Computed values

CaLaLuZn [I4/mmm] by DFT-r2SCAN → cell volume (Z = 4) 495.8 Å³
Mn4Fe2GaSn [#47] by PET-OMat-S (machine-learned potential) → unit-cell volume (Z = 1) 104.0 Å³
SnSiO4 [#7] by DFT-PBEsol → cell volume (12 atoms) 207.4 Å³
ScCu2Si2 [#139] by DFT-PBE → unit cell volume 147.8 Å³, number of formula units Z 2
WZ AlAs by PBEsol+D3 → volume of the unit cell 91.78 Å³, number of atoms in the cell 4
HgZn3S2Te2 [#160] by DFT-HSE06 → unit cell volume (hexagonal axes, 24 atoms) 617.2 Å³
CsKPtAs2 [#63] by DFT-r2SCAN → unit cell volume 611.2 Å³, number of formula units Z 4
Cr2GeO6 [#31] by DFT-r2SCAN → conventional cell volume 169.0 Å³, number of atoms in the cell 18, volume per atom 9.390 Å³
ZnFe2RuO6 [#146] by DFT-r2SCAN → unit-cell volume (hexagonal axes) 309.6 Å³, number of formula units Z 3
RbMgCoF6 [#74] by PBE+U → conventional cell volume 549.7 Å³, number of formula units Z 4
SrScSn [P4/nmm] by DFT-PBEsol → unit cell volume 182.9 Å³, number of formula units Z 2, volume per atom 30.48 Å³
Sb2TeS2 [#166] by r2SCAN+rVV10 → volume of the unit cell (hexagonal axes, Z = 3) 404.7 Å³
CoAg [#187] by DFT-PBE → volume of the conventional unit cell 29.25 Å³, number of formula units Z 1
Hf2PtNiGe2 [#115] by optB88-vdW → unit cell volume (6 atoms) 108.9 Å³
Ag2TeI4 [#87] by DFT-PBEsol → unit cell volume 484.8 Å³, number of atoms in the cell 14, volume per atom 34.63 Å³
Rb2K2Mg2SnSi [#38] by MACE-MPA-0 (machine-learned potential) → volume of the unit cell 625.3 Å³, number of atoms in the cell 16
Cd2MgO3 [Cmc21] by DFT-r2SCAN → cell volume V 352.2 Å³, number of atoms in the cell 24, volume per atom 14.68 Å³
beta-FeP4 by DFT-r2SCAN → volume of the conventional unit cell (40 atoms) 579.2 Å³
InGa2B2P5 [#160] by SCAN+rVV10 → unit cell volume (hexagonal axes, Z = 3) 525.6 Å³, volume per atom 17.52 Å³
rock-salt YSe [Fm-3m] by SCAN → volume of the unit cell 190.3 Å³, number of formula units Z 4, volume per atom 23.78 Å³
Os [P63/mmc] by DFT-PBEsol → cell volume V 27.81 Å³, number of atoms in the cell 2
AlSb [#216] by HSEsol → unit cell volume (Z = 4) 230.5 Å³
GaTa3N6 [#141] by DFT-r2SCAN → volume of the conventional unit cell (80 atoms) 989.6 Å³
SnGe [#119] by PET-MAD-S 1.6 (machine-learned potential) → unit cell volume 349.1 Å³, number of formula units Z 6, volume per atom 29.09 Å³
KScTe2 [R-3m] by r2SCAN+rVV10 → unit cell volume (hexagonal axes, Z = 3) 383.4 Å³
Sb2Se [#12] by r2SCAN+rVV10 → unit-cell volume (Z = 4) 343.6 Å³
LuAl3C3 [#194] by DFT-r2SCAN → unit cell volume 169.7 Å³, number of atoms in the cell 14, volume per atom 12.12 Å³
C2As4O4Se3 [C2/c] by SevenNet-0+D3(BJ) (machine-learned potential) → unit cell volume (52 atoms) 1028 Å³, volume per atom 19.76 Å³
Mg7InBi6 [#146] by r2SCAN+rVV10 → volume of the conventional unit cell (hexagonal axes, Z = 3) 1262 Å³, volume per atom 30.04 Å³
Mn6AlGaN2 [#225] by rMS-RPBEl → cell volume V 485.2 Å³, number of formula units Z 4
TiTaGe [#189] by DFT-r2SCAN → cell volume (9 atoms) 146.6 Å³
Ti2VC2N [#107] by DFT-PBEsol → unit-cell volume 111.7 Å³, number of atoms in the cell 12